Computed values

[MACE-MPA-0 (machine-learned potential)] CdPd2Cu [Fm-3m, cubic]: cell volume (16 atoms) = 251.6 Å³